First-principles data

| Formula | Symmetry | Theory | Remark | Result |
|---|---|---|---|---|
| CrCoIr$_{6}$ | P-6m2, no. 187 | DFT (r2SCAN) | - | EFG V$_{zz}$ (Cr) -0.43 ×10²¹ V/m²; EFG asymmetry parameter η at the Cr site 0.00; Cr quadrupolar coupling constant C$_{Q}$ (absolute value) 1.57 MHz; highest pure quadrupole resonance frequency of chromium 0.783 MHz; EFG V$_{zz}$ (Co) -0.19 ×10²¹ V/m²; EFG asymmetry parameter η at the Co site 0.00 |
| RhTaO4 | I41md | DFT (r2SCAN) | signs depend on the cell's orientation | piezoelectric coefficient d$_{15}$ -5.1 pC/N; piezoelectric coefficient d$_{31}$ -0.4 pC/N; piezoelectric coefficient d$_{33}$ 2.3 pC/N |